formula, space group, theory, result
Ag2BiCsS3, "P2_1/c, #14", r2SCAN+rVV10, elastic constant (C11) 63.2 GPa; elastic constant (C12) 17.2 GPa; elastic constant (C13) 22.9 GPa; elastic constant (C22) 54.0 GPa; elastic constant (C23) 23.5 GPa; elastic constant (C33) 51.7 GPa
MnRhZn, "Cm, #8", r2SCAN, elastic constant (C46) -5.6 GPa
Sc5MgCu6, Immm, r2SCAN, elastic constant (C11) 148 GPa; elastic constant (C12) 69.2 GPa; elastic constant (C13) 51.7 GPa; elastic constant (C22) 129 GPa; elastic constant (C23) 68.0 GPa; elastic constant (C33) 151 GPa
BaCa2In6O12, "P-6, #174", r2SCAN, elastic constant (C11) 233 GPa; elastic constant (C12) 106 GPa; elastic constant (C13) 94.3 GPa; elastic constant (C33) 297 GPa; elastic constant (C44) 59.5 GPa